Calculated properties

SevenNet-l3i5 (machine-learned potential) gives La2YAl3O9 [P-3m1] a unit cell volume (15 atoms) of 162.3 Å³.